DFT results

With PET-OMAD-S (machine-learned potential), we obtain for Zn2AgLa (#62) a volume of the unit cell (Z = 4) of 320.7 Å³ and a volume per atom of 20.04 Å³.